Computed values

Q: What does r²SCAN give for cubic AuSnSb in F-43m, cubic?
A: The unit cell volume is 313.2 Å³ and the number of formula units Z is 4.

Task: estimate the optB86b-vdW result for LaTaGe in P4/nmm.
Answer: unit cell volume 138.6 Å³ and number of formula units Z 2

Q: What does GGA-PBEsol give for monoclinic Co3Ag3Cu in Cm, monoclinic?
A: The cell volume (14 atoms) is 187.7 Å³.

Q: What does r²SCAN+rVV10 give for monoclinic SrCd2TeO6 in Pc, monoclinic?
A: The conventional cell volume is 260.6 Å³ and the number of formula units Z is 2.

Task: estimate the GFN1-xTB (tight binding) result for Ir in R-3m.
Answer: conventional cell volume (hexagonal axes, 9 atoms) 138.4 Å³

Q: What does GGA-PBEsol give for orthorhombic SiGe2 in C2221, orthorhombic?
A: The cell volume is 467.5 Å³ and the number of formula units Z is 8.

Task: estimate the r²SCAN result for orthorhombic Mg2Pd2Ga in Immm, orthorhombic.
Answer: unit cell volume (Z = 2) 173.2 Å³ and volume per atom 17.32 Å³

Q: What does r²SCAN give for trigonal Ni4B3N3 in P3m1, trigonal?
A: The volume of the unit cell (Z = 2) is 157.6 Å³ and the volume per atom is 7.880 Å³.

Q: What does r²SCAN give for orthorhombic CuHg2InS4 in Pmn21, orthorhombic?
A: The unit cell volume is 376.5 Å³ and the number of formula units Z is 2.

Task: estimate the MACE-MPA-0 (machine-learned potential) result for tetragonal Pd4Se3O in I-42m, tetragonal.
Answer: unit-cell volume (Z = 2) 304.9 Å³

Q: What does r²SCAN give for Sc2OsZn in Fm-3m?
A: The unit cell volume (Z = 4) is 274.9 Å³.

Q: What does PET-OMAD-S (machine-learned potential) give for CaC2-type lanthanum carbide?
A: The unit-cell volume (6 atoms) is 99.41 Å³.

Q: What does GGA-PBE give for Cr4Be3 in P6/mmm?
A: The volume of the conventional unit cell is 69.44 Å³, the number of formula units Z is 1 and the volume per atom is 9.920 Å³.

Q: What does GGA-PBEsol give for Al2PAs in P-1?
A: The conventional cell volume is 135.2 Å³ and the number of atoms in the cell is 8.

Q: What does PET-OMat-S (machine-learned potential) give for orthorhombic ZrHfMo2Si4 in Pmm2, orthorhombic?
A: The cell volume is 131.2 Å³ and the number of formula units Z is 1.

Task: estimate the r²SCAN result for Cs2SnF6 in Fm-3m.
Answer: cell volume 770.8 Å³, number of atoms in the cell 36 and volume per atom 21.41 Å³

Q: What does MACE-MPA-0 (machine-learned potential) give for tetragonal HfTiZn in P4/nmm, tetragonal?
A: The volume of the unit cell is 108.4 Å³ and the number of formula units Z is 2.

Q: What does GGA-PBEsol give for tetragonal MgHg4Se4Te in I-4m2, tetragonal?
A: The conventional cell volume is 586.9 Å³ and the number of atoms in the cell is 20.

Task: estimate the r²SCAN+D3(BJ) result for orthorhombic VIn3O4Cl4 in Fmm2, orthorhombic.
Answer: cell volume (Z = 4) 897.2 Å³

Task: estimate the PBE+U result for rhombohedral Gd2PrCu2 in R-3, rhombohedral.
Answer: cell volume V (hexagonal axes) 1147 Å³, number of atoms in the cell 45 and volume per atom 25.49 Å³

Task: estimate the GGA-PBEsol result for tetragonal indium metal (In) in I4/mmm, tetragonal.
Answer: volume of the conventional unit cell 51.11 Å³, number of atoms in the cell 2 and volume per atom 25.55 Å³

Task: estimate the PBE0 result for B2 LaMg.
Answer: unit cell volume 63.02 Å³ and number of formula units Z 1

Q: What does PET-OMAD-S (machine-learned potential) give for tetragonal Mg2Ru2P in P4/mbm, tetragonal?
A: The volume of the unit cell is 155.7 Å³ and the number of formula units Z is 2.

Task: estimate the GGA-PBE result for orthorhombic Sc3Mn2Ge3 in Cmcm, orthorhombic.
Answer: cell volume 564.5 Å³ and number of formula units Z 4